Computed values

Compound & Space group & Functional & Result \\
\hline
hexagonal IrCu & P-6m2 & MACE-MPA-0 (machine-learned potential) & cell volume (2 atoms) 26.72 Å³ \\
hexagonal CsPdBr3 & P6_3/mmc & DFT (PBEsol) & unit-cell volume 289.0 Å³; number of formula units Z 2 \\
orthorhombic (NH4)2BeF4 & Pnma & r2SCAN+rVV10 & unit cell volume (60 atoms) 453.0 Å³ \\
hexagonal Ti4AuZnC2 & P-6m2 & MS2 & unit cell volume 109.0 Å³; number of formula units Z 1 \\
Pb3SnO & Pm-3m & r2SCAN meta-GGA & unit-cell volume 128.5 Å³; number of atoms in the cell 5; volume per atom 25.70 Å³ \\
monoclinic Ba4SnPbBi5 & Pm & HSE06 hybrid DFT & cell volume 422.8 Å³; number of formula units Z 1 \\
triclinic Hg5Cd12GeSe6S12 & P1 & r2SCAN+rVV10 & cell volume V 935.6 Å³; number of formula units Z 1 \\
monoclinic Bi3O3(PO4) & C2/m & r2SCAN meta-GGA & volume of the conventional unit cell 1938 Å³; number of formula units Z 12; volume per atom 14.68 Å³ \\
hexagonal TaMn2 & P6_3/mmc & optB88-vdW & conventional cell volume (12 atoms) 157.1 Å³ \\
tetragonal ThCr2Ge2 & I4/mmm & DFT (PBEsol) & conventional cell volume (Z = 2) 177.7 Å³; volume per atom 17.77 Å³ \\
cubic ordered Mg0.25Cd0.75Te & P-43m & DFT-LDA & volume of the conventional unit cell 260.1 Å³; number of atoms in the cell 8 \\
tetragonal Li2Cu7Ga3 & I4/mmm & r2SCAN meta-GGA & conventional cell volume (Z = 2) 293.8 Å³; volume per atom 12.24 Å³ \\
HfZr3N4 & Pm-3m & PET-OMat-S (machine-learned potential) & unit cell volume 96.08 Å³; number of formula units Z 1; volume per atom 12.01 Å³ \\
tetragonal BeZnSe2 & P-4m2 & DFT (PBEsol) & volume of the unit cell (4 atoms) 78.22 Å³ \\
tetragonal NbCu & P4/mmm & r2SCAN meta-GGA & unit-cell volume (2 atoms) 29.67 Å³; volume per atom 14.83 Å³ \\
monoclinic MgAuGa3 & P2_1/m & r2SCAN meta-GGA & volume of the unit cell 179.8 Å³; number of atoms in the cell 10 \\